Calculated properties

| crystal | functional | mean F-center absorption energy (TDDFT) [eV] | photon energy hν of the lowest F-centre band component (TDDFT) [eV] | F-centre absorption band splitting by time-dependent density functional theory [eV] |
|---|---|---|---|---|
| periclase (MgO) | TDDFT on the F centre (PBE0, in an embedded cluster) | 5.43 | 5.43 | 0.00 |